Cr2BC (space group Cmcm) was studied in r2SCAN, where its unit cell volume equals 137.0 Å³ and its number of atoms in the cell equals 16.